DFT results

ZnCN2 in I-42d; strained cells' levels (r2SCAN, without spin-orbit coupling); DP constant for holes: 1.1 eV